Values from experiment

As measured, Pd is found to have a Sommerfeld coefficient of 9.5 mJ/(mol K²).
Au was studied experimentally, and its Sommerfeld coefficient equals 0.74 mJ/(mol K²).
USn3 (Pm-3m, Cu3Au type) was studied experimentally, and its Sommerfeld coefficient equals 171 mJ/(mol K²).
As measured, La (Fm-3m, β, A1) is found to have a Sommerfeld coefficient of 11 mJ/(mol K²).
As measured, Mn1.08Bi (QHTP (quenched high-temperature phase)) is found to have a Sommerfeld coefficient of 7.1 mJ/(mol K²).
As measured, CePtSi (I41md, LaPtSi type) is found to have a Sommerfeld coefficient of 801 mJ/(mol K²).
As measured, CeCu2Si2 (I4/mmm, ThCr2Si2 type, approximate, low-temperature limit below about 1 K) is found to have a Sommerfeld coefficient of 1000 mJ/(mol K²).
As measured, K4Co7O14 is found to have a Sommerfeld coefficient of 62 mJ/(mol K²).
Re was studied experimentally, and its Sommerfeld coefficient equals 2.3 mJ/(mol K²).
As measured, UPt3 (low-temperature C/T) is found to have a Sommerfeld coefficient of 448 mJ/(mol K²).
As measured, Ni (Fm-3m, fcc) is found to have a Sommerfeld coefficient of 7 mJ/(mol K²).
As measured, Ti0.618Nb0.361Mn0.021 (Im-3m, bcc, beta-annealed and quenched) is found to have a Sommerfeld coefficient of 11 mJ/(mol K²).
As measured, V (low temperature) is found to have a Sommerfeld coefficient of 9.2 mJ/(mol K²).
As measured, Zr0.93Rh0.07 (bcc) is found to have a Sommerfeld coefficient of 7.4 mJ/(mol K²).
Pd (1.2 to 4.2 K) was studied experimentally, and its Sommerfeld coefficient equals 9.4 mJ/(mol K²).
Cd (hexagonal) was studied experimentally, and its Sommerfeld coefficient equals 0.63 mJ/(mol K²).
As measured, Fe (1 to 20 K) is found to have a Sommerfeld coefficient of 5.1 mJ/(mol K²).
Nb was studied experimentally, and its Sommerfeld coefficient equals 8.5 mJ/(mol K²).
As measured, Ce3Sn7 (Ce3Sn7 type, low-temperature value, magnetically ordered state) is found to have a Sommerfeld coefficient of 309 mJ/(mol K²).
Mg(B0.9C0.1)2 (polycrystal, nominal composition) was studied experimentally, and its Sommerfeld coefficient equals 1.3 mJ/(mol K²).
Ta was studied experimentally, and its Sommerfeld coefficient equals 5.9 mJ/(mol K²).
Y2C3 (low-Tc phase, Tc 10.0 K) was studied experimentally, and its Sommerfeld coefficient equals 2.8 mJ/(mol K²).
Pd (99.999% pure, calorimetric) was studied experimentally, and its Sommerfeld coefficient equals 9.9 mJ/(mol K²).
As measured, LaNi5 (from data at 1-5 K) is found to have a Sommerfeld coefficient of 36 mJ/(mol K²).